Simulation summary

DFT-r2SCAN run on tetragonal LaCo₂GeB (space group I4mm) finished: elastic constant C11 = 233 GPa, elastic constant C12 = 90.4 GPa, elastic constant C13 = 84.0 GPa, elastic constant C33 = 143 GPa, elastic constant C44 = 73.7 GPa, elastic constant C66 = 99.6 GPa
DFT-r2SCAN run on tetragonal CdAs₂ (space group I4₁22), uniaxial strain ∥ [110]: -1.6% finished: average Poisson strain = 0.296 %
r²SCAN+SOC run on HP3-SiS₂, n-type carriers finished: thermoelectric power at 900 K and a carrier density of 1e+18 cm⁻³ = -664 uV/K, thermoelectric power at 900 K and a carrier density of 1e+19 cm⁻³ = -467 uV/K, thermoelectric power at 900 K and a carrier density of 1e+20 cm⁻³ = -283 uV/K, thermoelectric power at 900 K and a carrier density of 1e+21 cm⁻³ = -138 uV/K
r²SCAN+rVV10 run on Y5SnS5 (space group C2/m) finished: barycentre of the filled part of the S 3p band referenced to the Fermi energy = -4.34 eV
DFT-r2SCAN run on TlV5Se8 (space group Cm) finished: elastic constant C11 = 93.4 GPa, elastic constant C12 = 31.0 GPa, elastic constant C13 = 35.9 GPa, elastic constant C22 = 120 GPa, elastic constant C23 = 36.6 GPa, elastic constant C33 = 91.8 GPa
r²SCAN with HSE06 band edges run on β-K2SO4-type Ba₂SiO₄, La incorporated on the Ba sublattice, Wyckoff 4c, x = 0.01, y = 0.25, z = 0.19 (remark: further charges may be stable) finished: number of singly occupied orbitals in the +1 charge state = 0.00, number of singly occupied orbitals in the 0 charge state = 1
DFT-r2SCAN run on Zr in Al at 600 K finished: volume misfit of the solute atom = 9.44 Å^3
DFT-r2SCAN run on LiDyGe (space group P-62m) finished: volume per atom = 20.2 Å³ per atom
DFT-r2SCAN run on Ac3Pt8Au (space group R3m) finished: enthalpy of formation = -0.97 eV atom⁻¹
DFT-r2SCAN run on hexagonal Zr₂GeTe (space group P6₃/mmc) finished: compression modulus = 103 GPa
DFT-r2SCAN run on GaSb(100) with a Ru overlayer finished: specific interfacial energy = 1.21 J/m²
DFT-r2SCAN run on monoclinic CaCu₂SiTe₃S (space group Pc) finished: mass density = 4.752 g/cm^3, avg. NN distance rNN = 2.396 Å, a-axis length = 6.689 Å, unit-cell parameter b = 6.991 Å, c-axis lattice parameter = 11.14 Å, β angle of the conventional unit cell = 125.1 deg